r²SCAN predicts that triclinic intermetallic Co7Al12 [P-1, No. 2] has an elastic stiffness constant C24 of -5.9 GPa, an elastic stiffness constant C25 of 3.6 GPa, an elastic stiffness constant C26 of 8.9 GPa, an elastic stiffness constant C34 of 3.5 GPa, an elastic stiffness constant C35 of -5.5 GPa and an elastic stiffness constant C36 of 0.5 GPa.

r²SCAN predicts that manganese hopping between interstitial positions in cubic ordered Si0.5Ge0.5 [F-43m, No. 216] (ordered zinc-blende, singly positive, unpaired electrons: 4) has an E_mig for 3D diffusion of 0.51 eV.

r2SCAN + spin-orbit coupling gives orthorhombic intermetallic WCrNiIr [Pmmm, No. 47] an orbital magnetic moment of nickel with spins along the b axis of 0.023 μB and an orbital moment μ_L of Cr for spins parallel to the a axis of -0.027 μB.

r²SCAN gives Gd3Ni [Pnma] a d ln μ/d ln V of the magnetic moment μ of 0.23 and a bulk modulus −V(∂P/∂V) of 45.2 GPa.

PET-OMAD-S (machine-learned potential) gives orthorhombic intermetallic Y4Pt3Ga [Pmm2, No. 25] (-2% biaxial strain in the (001) plane) a mean atomic volume of 21.4 A^3/atom.

TM gives monoclinic KYSeS [C2/m, No. 12] (remark: doubtful) an average electron effective mass of 0.69 mₑ.

PET-MAD-S 1.6 (machine-learned potential) predicts that trigonal indium gallium aluminum nitride (InGaAl4N6) [P3m1, No. 156] has a wavenumber of the lowest-lying optical phonon at the Brillouin zone centre (negative if imaginary) of 71.21 cm-1, a direction-averaged lattice contribution to the thermal conductivity at room temperature of 92.01 W/m-K, a lattice thermal conductivity perpendicular to the c axis at room temperature of 118.6 W/m-K, a c-axis lattice thermal conductivity at room temperature of 38.76 W/m-K and a mean κ_lat of the monoisotopic crystal at room temperature of 94.27 W/m-K.

r2SCAN, Reuss's bound at 300 K gives cubic intermetallic Tb4MgGa6Al6 [Im-3m, No. 229] a r2SCAN-calculated K_Reuss at room temperature of 72.2 GPa.

r²SCAN gives a (110) slab of orthorhombic calcium titanate [Cmcm, No. 63] (2 O termination above O and Ca, from the bulk band edges) a surface EA of 3.90 eV.

r²SCAN gives hexagonal ruthenium boride (Ru2B3) [P6_3/mmc, No. 194] a λ of 0.13, a share of the total EPC constant due to the three lowest-frequency phonon branches of 20 %, a T_c of 0.00 K, a T_c (anisotropic) of 0.00 K, a phonon-enhanced Sommerfeld coefficient of 2.4 mJ/(K² mol of formula units) and a DOS at E_F summed over both spin channels of 0.18 per eV per atom.

GGA-PBEsol predicts that hexagonal RbHgCO3F [P-6m2, No. 187] has a formation energy of -1.49 eV atom⁻¹.

r²SCAN predicts that a (10-14) slab of rhombohedral intermetallic BaPt3 [R-3m, No. 166] has a surface energy γ of 1.10 J m-2.